Formula & Space group & Case & Functional & Remark & Result & experimental value \\
\hline
ordered InAs$_{0.25}$P$_{0.75}$ & P$\bar{4}$3m & sulfur on the phosphorus site & r²SCAN+rVV10 with HSE06 band edges & further charges may be stable & charge-state transition level (+/0) referenced to the VBM 1.14 eV; charge-state transition level (+/0) under the CBM 0.01 eV & - \\
ordered Cd$_{0.5}$Zn$_{0.5}$Te & P$\bar{4}$m2 & lithium on the cadmium site & r²SCAN+rVV10 with HSE06 band edges & - & charge-state transition level (0/-) referenced to the VBM 0.06 eV; charge-state transition level (0/-) under the CBM 1.76 eV & - \\
baghdadite (ZrCa$_{3}$Si$_{2}$O$_{9}$) & - & cobalt on the zirconium site & r²SCAN with HSE06 band edges & - & charge-state transition level (3+/+) referenced to the VBM 0.32 eV; charge-state transition level (3+/+) under the CBM 6.01 eV; charge-state transition level (+/0) referenced to the VBM 1.40 eV; charge-state transition level (+/0) under the CBM 4.94 eV; charge-state transition level (0/-) referenced to the VBM 1.96 eV; charge-state transition level (0/-) under the CBM 4.38 eV & - \\
BaGe$_{2}$O$_{5}$ & Cmce & nitrogen on the oxygen site, 8f site at (0, 0.17, 0.4) & r²SCAN with HSE06 band edges & - & charge-state transition level (3+/2+) referenced to the VBM 0.08 eV; charge-state transition level (3+/2+) under the CBM 3.83 eV; charge-state transition level (0/-) referenced to the VBM 1.74 eV; charge-state transition level (0/-) under the CBM 2.17 eV & - \\
Ca4Al2Si2O11 & C2 & Li on Ca's site, site 2a at 0 0 0 & DD-RSH-CAM & further charges may be stable & charge-state transition level (0/-) referenced to the VBM 2.17 eV; charge-state transition level (0/-) under the CBM 6.21 eV & - \\
HfO$_{2}$ & Pca2$_{1}$ & complex of fluorine on the oxygen site and zirconium on the hafnium site & PBE0 & - & charge-state transition level (+/0) referenced to the VBM 5.72 eV & - \\
ordered Hf$_{0.5}$Zr$_{0.5}$O$_{2}$ & Cmmm & zirconium monovacancy & r²SCAN with HSE06 band edges & - & charge-state transition level (+/0) referenced to the VBM 0.89 eV; charge-state transition level (+/0) under the CBM 4.41 eV; charge-state transition level (0/-) referenced to the VBM 1.22 eV; charge-state transition level (0/-) under the CBM 4.08 eV & - \\
Ba4Hf3O10 & I4/mmm & Al on Hf's site, site 4e at 0 0 0.14 & HSE06 & - & charge-state transition level (+/-) referenced to the VBM 0.95 eV; charge-state transition level (+/-) under the CBM 4.24 eV & - \\
TiGeO$_{4}$ & Cmmm & nitrogen on the oxygen site, Wyckoff position 4h (0.2, 0, 0.5) & r²SCAN with HSE06 band edges & - & charge-state transition level (+/0) referenced to the VBM 0.32 eV; charge-state transition level (+/0) under the CBM 2.58 eV; charge-state transition level (0/-) referenced to the VBM 1.40 eV; charge-state transition level (0/-) under the CBM 1.49 eV & - \\
X2 phase Y$_{2}$SiO$_{5}$ & - & magnesium on the yttrium site, 8f site at (0.14, 0.12, 0.84) & DD-RSH-CAM & - & charge-state transition level (3+/2+) referenced to the VBM 1.02 eV; charge-state transition level (3+/2+) under the CBM 7.23 eV; charge-state transition level (2+/+) referenced to the VBM 2.31 eV; charge-state transition level (2+/+) under the CBM 5.93 eV; charge-state transition level (+/-) referenced to the VBM 2.81 eV; charge-state transition level (+/-) under the CBM 5.43 eV & - \\
GaN & - & germanium on the gallium site & r²SCAN with HSE06 band edges & further charges may be stable & charge-state transition level (+/0) referenced to the VBM 3.17 eV; charge-state transition level (+/0) under the CBM 0.03 eV & GaN (P63mc): defect level below the conduction band = 30 meV (for Ge, donor, Ga site, optical studies) \\
Al$_{4}$BaO$_{7}$ & Pmn2$_{1}$ & potassium on the barium site & r²SCAN with HSE06 band edges & further charges may be stable & charge-state transition level (0/-) referenced to the VBM 1.72 eV; charge-state transition level (0/-) under the CBM 4.34 eV & - \\
LiNbO3-type TiMgO$_{3}$ & - & native oxygen interstitial & HSE06 & further charges may be stable & charge-state transition level (3+/2+) referenced to the VBM 0.99 eV; charge-state transition level (3+/2+) under the CBM 4.12 eV; charge-state transition level (2+/+) referenced to the VBM 1.06 eV; charge-state transition level (2+/+) under the CBM 4.05 eV; charge-state transition level (+/0) referenced to the VBM 1.48 eV; charge-state transition level (+/0) under the CBM 3.64 eV & - \\
HfRbF$_{5}$ & Cmce & scandium on the hafnium site & HSE06 & - & charge-state transition level (+/0) referenced to the VBM 0.71 eV; charge-state transition level (+/0) under the CBM 8.40 eV; charge-state transition level (0/-) referenced to the VBM 1.61 eV; charge-state transition level (0/-) under the CBM 7.50 eV & - \\
InMg$_{2}$SbN$_{4}$ & Pmn2$_{1}$ & indium monovacancy & HSE06 & - & charge-state transition level (3+/2+) referenced to the VBM 0.25 eV; charge-state transition level (3+/2+) under the CBM 2.00 eV; charge-state transition level (2+/+) referenced to the VBM 0.63 eV; charge-state transition level (2+/+) under the CBM 1.61 eV & - \\
IrF$_{3}$ & R$\bar{3}$c & native iridium interstitial & r²SCAN with HSE06 band edges & - & charge-state transition level (-/2-) referenced to the VBM 3.12 eV; charge-state transition level (-/2-) under the CBM 0.11 eV & - \\
AgInS$_{2}$O$_{8}$ & C2/m & carbon on the oxygen site, 4i position, fractional coordinates 0.25, 0, 0.44 & r²SCAN with HSE06 band edges & - & charge-state transition level (-/2-) referenced to the VBM 3.27 eV; charge-state transition level (-/2-) under the CBM 1.04 eV & - \\
Be$_{2}$CdSe$_{3}$ & Fdd2 & hydrogen at an interstitial site & r²SCAN with HSE06 band edges & - & charge-state transition level (+/-) referenced to the VBM 1.50 eV; charge-state transition level (+/-) under the CBM 1.85 eV & - \\
LaSe$_{2}$ & P2$_{1}$/c & phosphorus on the selenium site, 4e site (0.5, 0.68, 0.38) & r²SCAN+rVV10 with HSE06 band edges & - & charge-state transition level (0/-) referenced to the VBM 0.01 eV; charge-state transition level (0/-) under the CBM 0.67 eV & - \\
melt-quenched amorphous InGaZnO$_{4}$ & - & germanium on the gallium site, site average & r²SCAN & the same calculation in HSE06 failed its lab check; a learned potential made the glass; only 2 of 6 sites gave a value & charge-state transition level (+/-) referenced to the VBM 2.40 eV & - \\
ScLiCs2Cl6 & R-3m, rhombohedral & O_Cl center, Wyckoff site 18h, x = 0.16, y = 0.84, z = 0.04 & r²SCAN+rVV10 with HSE06 band edges & - & charge-state transition level (+/0) referenced to the VBM 1.48 eV; charge-state transition level (+/0) under the CBM 3.93 eV; charge-state transition level (0/-) referenced to the VBM 1.58 eV; charge-state transition level (0/-) under the CBM 3.83 eV & - \\
OsGa3 & P42/mnm & interstitial H & r²SCAN with HSE06 band edges & - & charge-state transition level (+/-) referenced to the VBM 0.86 eV; charge-state transition level (+/-) under the CBM 0.28 eV & - \\
SrZrP$_{2}$O$_{8}$ & P$\bar{1}$ & chlorine on the oxygen site, 2i position, fractional coordinates 0.31, 0.9, 0.58 & r²SCAN with HSE06 band edges & - & charge-state transition level (+/-) referenced to the VBM 4.34 eV; charge-state transition level (+/-) under the CBM 1.75 eV & - \\
CdCON2H4Cl2 & P-1 & interstitial Cl & r²SCAN+rVV10 with HSE06 band edges & - & charge-state transition level (+/-) referenced to the VBM 1.80 eV; charge-state transition level (+/-) under the CBM 3.45 eV & - \\
CdS & P63mc & F on S's site, site 2b at 1/3 2/3 0.44 & r²SCAN+rVV10 with HSE06 band edges & further charges may be stable & charge-state transition level (+/-) referenced to the VBM 2.01 eV; charge-state transition level (+/-) under the CBM 0.17 eV & - \\
Mg$_{2}$BaP$_{2}$ & P$\bar{3}$m1 & potassium on the barium site & r²SCAN+rVV10 with HSE06 band edges & - & charge-state transition level (0/-) referenced to the VBM 0.05 eV; charge-state transition level (0/-) under the CBM 1.74 eV & - \\
Na$_{3}$SiSe$_{4}$ & P2$_{1}$/c & hydrogen at an interstitial site & r²SCAN+rVV10 with HSE06 band edges & - & charge-state transition level (0/-) referenced to the VBM 1.12 eV; charge-state transition level (0/-) under the CBM 1.61 eV & - \\
melt-quenched amorphous GeO$_{2}$ & - & gallium on the germanium site, site average & r²SCAN & the same calculation in HSE06 failed its lab check; a learned potential made the glass; only 2 of 6 sites gave a value & charge-state transition level (-/2-) referenced to the VBM 5.01 eV & - \\
Mg$_{2}$SrS$_{3}$ & P$\bar{3}$m1 & native sulfur interstitial & r²SCAN with HSE06 band edges & - & charge-state transition level (2+/+) referenced to the VBM 0.06 eV; charge-state transition level (2+/+) under the CBM 3.47 eV; charge-state transition level (+/0) referenced to the VBM 0.55 eV; charge-state transition level (+/0) under the CBM 2.99 eV & - \\
Sc$_{2}$CaO$_{4}$ & Fd$\bar{3}$m & native scandium interstitial & HSE06 & - & charge-state transition level (3+/2+) referenced to the VBM 4.69 eV; charge-state transition level (3+/2+) under the CBM 0.88 eV & - \\
Na2Ca3B5O8(SO4)2(OH)2Cl & C2/c & Be on B's site, site 4e at 0 0.81 0.25 & HSE06 & further charges may be stable & charge-state transition level (0/-) referenced to the VBM 1.49 eV; charge-state transition level (0/-) under the CBM 6.02 eV & - \\
In2TeSe2 & I41md & F on Se's site & HSE06 & - & charge-state transition level (+/-) referenced to the VBM 1.40 eV; charge-state transition level (+/-) under the CBM 0.80 eV & - \\